First-principles data

When tetragonal Pt₄IrRh₃ (space group I4/mmm) is calculated with r²SCAN, the states at the Fermi level is 1.49 per eV per atom.

We ran r²SCAN on Ca2Pd6Sn (space group C2/m) and found that its mean interband ε2 from 800 to 2500 nm is 46.

When orthorhombic RhRb₂S₂ (space group Immm) is calculated with r2SCAN+rVV10 shifted to the HSE06 gap, the onset of direct absorption at 10 per μm is 1.51 eV and the efficiency of an ideal solar cell 0.5 μm thick by direct absorption is 31.3 %.

When orthorhombic GaIn₂Rh₃ (space group Cmmm) is calculated with r²SCAN, the states at the Fermi level per eV per atom of its element (Rh 4d) is 0.40, the states at the Fermi level per eV per atom of its element (In 5s) is 0.021, the states at the Fermi level per eV per atom of its element (In 5p) is 0.17, the states at the Fermi level per eV per atom of its element (Ga 4s) is 0.033 and the states at the Fermi level per eV per atom of its element (Ga 4p) is 0.14.

When KAgTe (space group P63/mmc) is calculated with r2SCAN+rVV10, the mean on site force constant (K) is 29 N/m, the mean on site force constant (Ag) is 54 N/m and the mean on site force constant (Te) is 84 N/m.

We ran r2SCAN+U and HSE06 on orthorhombic GeV₂O₄F₂ (space group Pnma) and found that its strongest infrared line is 497 cm-1, its strongest infrared line's intensity is 1052 km/mol, its total infrared intensity is 6348 km/mol and its highest polar longitudinal frequency is 854 cm-1.

We ran HSE on a boron arsenide (110)/beryllium sulfide (110) stack and found that its valence offset (film less substrate) is 2.48 eV.

When trigonal SnWSe₃Te (space group P3m1) is calculated with HSE, the density of states within about 0.4 eV of the Fermi level is 0.300 states/eV per atom.

When tetragonal Ag₂Zr (space group I4/mmm) is calculated with r²SCAN (remark: elastically unstable), the density is 8.99 g/cm³.

We ran LDA on a neutral sulfur vacancy (next to 1 Hf and 2 Nb) in monoclinic Nb₂HfSnS₈ (space group P2/m) (24 atoms per supercell) and found that its density of states within about 0.4 eV of the Fermi level is 0.413 states/eV per atom.

When orthorhombic ordered BaScAgTe₂.₅Se₀.₅ (space group Amm2) is calculated with r²SCAN, the volume is 30.0 Å³ per atom.

When cubic Al₄TaSc (space group F4̄3m) is calculated with PET-OMat-S (machine-learned potential), the energy of formation is -0.34 eV per atom.

We ran r2SCAN+rVV10 on an AuSn(0001)/cadmium fluoride (111) stack and found that its shortest distance across is 2.44 Å and its interface dipole is -0.227 eV.

When tetragonal In₂CuAgTe₄ (space group I4̄) (pressure: 4 GPa) is calculated with GGA-PBEsol (remark: without LO-TO splitting), the top optical phonon is 202 cm⁻¹.

When triclinic SeICl (space group P1) is calculated with r2SCAN+rVV10, the cohesive energy is 2.00 eV/atom, the density is 3.73 g/cm³ and the formation energy with spin-orbit coupling is -0.178 eV/atom.

When W3SiGe5 (space group C2) (+3.6% shear strain between [001] and [010]) is calculated with HISS+SOC, the computed band gap is 0.00 eV.

We ran MACE-MPA-0 (machine-learned potential) on tetragonal SnInCo (space group P4/mbm) ((1,1) superlattice) and found that its volume is 18.6 Å³ per atom.

When cubic ScNi₄Cu₃O₁₂ (space group Im3̄) is calculated with r2SCAN+DMFT at 600 K, the magnetic ions' share of the states at the poorer edge of the gap by DMFT, taken as 0 if there is no gap or a wide band sets it is 0.00 %.

We ran HSE on rhombohedral Sr₃GeN₃ (space group R3̄) and found that its computed least direct gap is 1.17 eV and its computed band gap with spin-orbit coupling is 0.79 eV.

When orthorhombic BPS₄ (space group I222) is calculated with r2SCAN+rVV10, the elastic constant (C44) is 11.2 GPa, the elastic constant (C55) is 7.2 GPa and the elastic constant (C66) is 0.9 GPa.

We ran r²SCAN on Ca2CuGa2 (space group C2/m) and found that its volume is 22.0 Å³ per atom.

When monoclinic Pt₅Rh₂ (space group C2/m) is calculated with r²SCAN, the shortest distance between two atoms is 2.723 Å.

When Bi3CrO7 (space group C2221) is calculated with r2SCAN+U, the electrons per atom (filled shells, Bi 6s) is 1.7, the band centre from the valence band top (filled shells, Bi 6s) is -8.70 eV, the electrons per atom (filled shells, Bi 6p) is 1.2, the band centre from the valence band top (filled shells, Bi 6p) is -4.55 eV, the electrons per atom (filled shells, Cr 3d) is 4.0 and the band centre from the valence band top (filled shells, Cr 3d) is -2.67 eV.

When Ni2SnTe (space group P-6m2) is calculated with r²SCAN, the resistivity times mean free path along worst axis is 18.8 ×10⁻¹⁶ Ω m².